DFT results

We ran r²SCAN+rVV10 on La8InBi5 [I-4] and found that its intraband plasma frequency is 1.36 eV, its square root of the mean-square Fermi velocity is 1.79 ×10⁵ m/s, its product of resistivity and mean free path is 51.0 ×10⁻¹⁶ Ω m², its minimum plasma frequency is 1.24 eV, its Drude plasma energy (maximum over directions) is 1.42 eV and its best-axis ρλ is 47.2 ×10⁻¹⁶ Ω m².